{"compound": "NpNiRu", "space_group": "Imma", "method": "DFT (r2SCAN)", "cell volume V [Å³]": 192.6, "number of formula units Z": 4}